Within r²SCAN, Sc<sub>6</sub>AsSe<sub>3</sub>S<sub>2</sub> (space group #12) is found to have a shortest Sc–S bond length of 2.58 Å, a shortest Sc–As bond length of 2.65 Å and a shortest Sc–Se bond length of 2.74 Å.